According to DFT-r2SCAN, Na3BN2 (P2_1/c) has an electric field gradient (EFG) Vzz at boron nuclei of -3.47 ×10²¹ V/m², a B-site field-gradient asymmetry parameter of 0.01, a B quadrupolar coupling constant CQ (absolute value) of 3.40 MHz and a highest-frequency B NQR line of 1.70 MHz.

According to DFT-r2SCAN, Au14GeSb (Amm2) has an electric field gradient (EFG) Vzz at germanium nuclei of -0.66 ×10²¹ V/m², a Ge quadrupolar coupling constant CQ (absolute value) of 3.14 MHz, a highest-frequency Ge NQR line of 0.523 MHz, an electric field gradient (EFG) Vzz at antimony nuclei of -7.57 ×10²¹ V/m² and a Sb-site field-gradient asymmetry parameter of 0.37.

According to r²SCAN+rVV10, BaCaAsH (P63mc) has an electric field gradient (EFG) Vzz at barium nuclei of -2.18 ×10²¹ V/m², a Ba-site field-gradient asymmetry parameter of 0.00, a Ba quadrupolar coupling constant CQ (absolute value) of 12.5 MHz, a highest-frequency Ba NQR line of 6.23 MHz, an electric field gradient (EFG) Vzz at calcium nuclei of 1.97 ×10²¹ V/m² and a Ca-site field-gradient asymmetry parameter of 0.00.

At the DFT-r2SCAN level, CaHgO2 (R-3m) shows an electric field gradient (EFG) Vzz at calcium nuclei of 2.38 ×10²¹ V/m², a Ca-site field-gradient asymmetry parameter of 0.00, a Ca quadrupolar coupling constant CQ (absolute value) of 2.35 MHz, a highest-frequency Ca NQR line of 0.504 MHz, an electric field gradient (EFG) Vzz at oxygen nuclei of 13.4 ×10²¹ V/m² and an O-site field-gradient asymmetry parameter of 0.00.

According to DFT-r2SCAN, CuAu3Al2 (Imma) has an electric field gradient (EFG) Vzz at copper nuclei of 0.54 ×10²¹ V/m², a Cu-site field-gradient asymmetry parameter of 0.30, a Cu quadrupolar coupling constant CQ (absolute value) of 2.86 MHz and a highest-frequency Cu NQR line of 1.45 MHz.

According to DFT-r2SCAN, EuAsO2Br (P2_1/m) has an electric field gradient (EFG) Vzz at europium nuclei of 9.15 ×10²¹ V/m², a Eu-site field-gradient asymmetry parameter of 0.75, a Eu quadrupolar coupling constant CQ (absolute value) of 200 MHz, a highest-frequency Eu NQR line of 55.0 MHz, an electric field gradient (EFG) Vzz at arsenic nuclei of -28.3 ×10²¹ V/m² and an As-site field-gradient asymmetry parameter of 0.89.

At the DFT-r2SCAN level, ordered Sn0.75Ge0.25 (P-4m2) shows an electric field gradient (EFG) Vzz at germanium nuclei of -0.42 ×10²¹ V/m², a Ge-site field-gradient asymmetry parameter of 0.00, a Ge quadrupolar coupling constant CQ (absolute value) of 1.98 MHz and a highest-frequency Ge NQR line of 0.330 MHz.

According to DFT-r2SCAN, Ce2O2S (P-3m1) has an electric field gradient (EFG) Vzz at oxygen nuclei of -1.06 ×10²¹ V/m², an O-site field-gradient asymmetry parameter of 0.21, an O quadrupolar coupling constant CQ (absolute value) of 0.656 MHz, a highest-frequency O NQR line of 0.195 MHz, an electric field gradient (EFG) Vzz at sulfur nuclei of 1.23 ×10²¹ V/m² and a S-site field-gradient asymmetry parameter of 0.01.